r2SCAN run on FeCo4Ga3 [R-3m] finished: magnetic moment = 0.77 μ_B/atom
r2SCAN+rVV10 run on trigonal ordered CsGdSe0.5S1.5 [P3m1] finished: magnetic moment = 0.00 μ_B/atom
vdW-DF-C09 run on La2CoCrO6 [R-3] finished: magnetic moment = 0.30 μ_B/atom
r2SCAN+U run on rhombohedral RbNa2PuI6 [R3] finished: magnetic moment = 0.50 μ_B/atom
r2SCAN run on monoclinic ScZrFe2Ge2C [Cm] finished: magnetic moment = 0.00 μ_B/atom
r2SCAN run on La3Ta2N6, (101) thin film, thickness of about 12 Å, with substitution of the outermost Ta by Cr finished: magnetic moment = 0.14 μ_B/atom
r2SCAN+U run on monoclinic K2NpO2Cl4 [C2/m] finished: magnetic moment = 0.11 μ_B/atom
r2SCAN run on orthorhombic MnO2 [Pbcn] finished: magnetic moment = 0.00 μ_B/atom